Compound  Space group  Method  Remark  Result
Au4Sn2Y  R-3m  r2SCAN  elastically unstable  density ρ 12 g/cm3
La2Pt4AgAs3  P-4m2  r2SCAN  -  average QTAIM charge of La 1.70 e; average QTAIM charge of Pt -0.77 e; average QTAIM charge of Ag -0.01 e; average QTAIM charge of As -0.10 e